DFT results

Cu10Sn3 with Pd substituted for 2 of the 20 Cu atoms and Al for 1 of the 6 Sn atoms
functional: r2SCAN meta-GGA
volume change on forming from the elements: -7.35 %
heat of formation: -0.0944 eV/atom
energy above competing phases: 0.037 eV/atom

Ga1 Pt4 Ti5 in P4/mmm
functional: r2SCAN meta-GGA
energy above hull: 26 meV/atom
cohesive energy: 5.79 eV/atom
states at Fermi level: 0.54 per eV per atom
unenhanced Sommerfeld coefficient: 12.6 mJ/(mol K²)
density: 11.71 g/cm³
formation energy with spin-orbit coupling: -0.888 eV/atom

MgAg2In in P63/mmc
functional: r2SCAN meta-GGA
energy above hull: 27 meV/atom
cohesive energy: 2.59 eV/atom
states at Fermi level: 0.27 per eV per atom
unenhanced Sommerfeld coefficient: 2.52 mJ/(mol K²)
density: 7.33 g/cm³

Ir3 S2 Te4 in C2/m
functional: r2SCAN meta-GGA
energy above hull: 38 meV/atom
cohesive energy: 4.41 eV/atom
states at Fermi level: 0.17 per eV per atom
unenhanced Sommerfeld coefficient: 3.51 mJ/(mol K²)
density: 9.82 g/cm³
formation energy with spin-orbit coupling: -0.352 eV/atom

Co1 Ni1 P4 W2 in P-3m1, under 3 GPa pressure
functional: PBEsol+DMFT
electronic heat capacity coefficient γ: 7.472 mJ/(mol K²)

Ag1 Au5 Mg2 in I4/mmm
functional: r2SCAN meta-GGA
energy above hull: 21 meV/atom
cohesive energy: 3.29 eV/atom
states at Fermi level: 0.28 per eV per atom
unenhanced Sommerfeld coefficient: 5.36 mJ/(mol K²)
density: 13.71 g/cm³
formation energy with spin-orbit coupling: -0.370 eV/atom

Ag1 Cs1 Te2 Tl1 in C2/m
functional: r²SCAN+rVV10
energy above hull: 99 meV/atom
cohesive energy: 2.76 eV/atom
states at Fermi level: 0.15 per eV per atom
unenhanced Sommerfeld coefficient: 1.80 mJ/(mol K²)
density: 5.88 g/cm³
formation energy with spin-orbit coupling: -0.486 eV/atom

perovskite SmCrO3
functional: r²SCAN+U
isochoric heat capacity (50 K): 12.5 J/(mol K)
isochoric heat capacity (100 K): 35.5 J/(mol K)
isochoric heat capacity (200 K): 74.5 J/(mol K)
isochoric heat capacity (298 K): 95.5 J/(mol K)
isochoric heat capacity (600 K): 116.0 J/(mol K)
isochoric heat capacity (1000 K): 121.5 J/(mol K)

Pt1 Sb1 Sr1 in P-6m2
functional: r²SCAN+rVV10
volume at 300 K: 26.85 Å³/atom
density at 300 K: 8.34 g/cm³
static bulk modulus: 59 GPa
bulk modulus at 0 K: 59 GPa
bulk modulus at 300 K: 57 GPa
heat capacity at constant pressure at 300 K: 75.0 J/(mol K)

Li3UO3N in Fmmm, temperature: 300
functional: PET-OMat, anharmonic (SCPH), at 300 K, on a structure that the potential relaxed and DFT didn't
volume at 300 K by SCPH in a learned potential: 11.67 Å³ per atom
vibrational entropy at 300 K by SCPH in a learned potential: 148.8 J/(mol K)

Ni1 O6 V2 in P-1
functional: harmonic phonons (r²SCAN+U, with PBEsol+U's Born charges)
ratio of the lowest phonon gap's upper edge to its lower (1 if there is no gap) by r2SCAN+U: 1.01
zero-point energy by r2SCAN+U: 76.7 meV per atom
vibrational entropy at 298 K by r2SCAN+U: 151.2 J/(mol K)
harmonic heat capacity at 298 K by r2SCAN+U: 161.1 J/(mol K)

In3 Sb3 Sc10 in P-62m
functional: r2SCAN meta-GGA
energy above hull: 0.0 meV/atom
cohesive energy: 4.18 eV/atom
states at Fermi level: 0.51 per eV per atom
unenhanced Sommerfeld coefficient: 19.4 mJ/(mol K²)
density: 5.15 g/cm³
formation energy with spin-orbit coupling: -0.737 eV/atom

Al1 Ni2 Tm2 in Immm
functional: r2SCAN meta-GGA
energy above hull: 0.0 meV/atom
states at Fermi level: 0.54 per eV per atom
unenhanced Sommerfeld coefficient: 6.30 mJ/(mol K²)
density: 9.00 g/cm³

Pd1 Pt2 Ta1 in Pmmn, -1.6% equibiaxial strain in (001)
functional: PBEsol+DMFT
electronic heat capacity coefficient γ: 3.524 mJ/(mol K²)

vlodavetsite (Ca2Al(SO4)2ClF2·4H2O)
functional: r2SCAN meta-GGA
vibrational entropy (50 K): 36 J/(mol K)
vibrational entropy (100 K): 126 J/(mol K)
vibrational entropy (200 K): 297 J/(mol K)
vibrational entropy (298 K): 442 J/(mol K)
vibrational entropy (600 K): 773 J/(mol K)
vibrational entropy (1000 K): 1067 J/(mol K)

SrPdF5 in C2/c
functional: r2SCAN meta-GGA
isochoric heat capacity (50 K): 41.3 J/(mol K)
isochoric heat capacity (100 K): 86.1 J/(mol K)
isochoric heat capacity (200 K): 132.3 J/(mol K)
isochoric heat capacity (298 K): 151.2 J/(mol K)
isochoric heat capacity (600 K): 168.0 J/(mol K)
isochoric heat capacity (1000 K): 172.2 J/(mol K)